Simulation summary

r2SCAN+rVV10 run on O6PbSn2Sr (space group I-42m, no. 121) finished: volume of the conventional unit cell = 264.8 Å³, number of formula units Z = 2
MACE-MPA-0 (machine-learned potential) run on Ca4SiGeO8 (space group F222) finished: unit cell volume (56 atoms) = 787.8 Å³
GGA-PBEsol run on LaLuO6Sc2 (space group Pm, no. 6) finished: unit cell volume (10 atoms) = 127.3 Å³
GFN1-xTB (tight binding) run on TiS2 (titanium disulphide) (space group P-3m1, no. 164) (remark: doubtful: it relaxed to a cell whose proportions differ from the given one's by over 8%) finished: unit cell volume = 51.94 Å³, number of formula units Z = 1
r²SCAN run on Sr2FeO4 (space group I4/mmm) finished: volume of the unit cell (14 atoms) = 182.4 Å³, volume per atom = 13.03 Å³
GGA-PBE run on HfSnO4 (space group Pmmn) finished: volume of the conventional unit cell = 140.2 Å³, number of formula units Z = 2, volume per atom = 11.68 Å³
PET-MAD-S 1.6 (machine-learned potential) run on BrCl2CsSc (space group P4/mmm, no. 123) finished: unit-cell volume = 143.5 Å³, number of atoms in the cell = 5
MACE-MPA-0 (machine-learned potential) run on Ge2InO7Y (space group C2, no. 5) finished: conventional cell volume = 305.7 Å³, number of formula units Z = 2
MACE-MPA-0 (machine-learned potential) run on Pd2Si (dipalladium silicide) (space group I4/mmm, no. 139) (remark: doubtful) finished: cell volume (Z = 2) = 94.18 Å³
GGA-PBE run on AlCu4Zr (space group F-43m, no. 216) finished: cell volume = 340.1 Å³, number of formula units Z = 4
GGA-PBE run on CSi3 (space group C2, no. 5) finished: volume of the unit cell = 241.6 Å³, number of atoms in the cell = 16
r²SCAN run on BeCd3S4 (space group P-43m, no. 215) finished: volume of the conventional unit cell = 177.5 Å³, number of atoms in the cell = 8
LDA run on TiSn (space group I4/mmm) finished: volume of the conventional unit cell (Z = 4) = 163.6 Å³
TM run on IrMg2Pt9 (space group P4/mmm, no. 123) (remark: doubtful) finished: unit cell volume (Z = 1) = 178.9 Å³
r2SCAN+rVV10 run on O6ReV (space group Cm, no. 8) finished: unit cell volume = 440.6 Å³, number of formula units Z = 4
GGA-PBEsol run on Al2La3O9Sc (space group Cmmm, no. 65) finished: unit cell volume (30 atoms) = 344.6 Å³, volume per atom = 11.49 Å³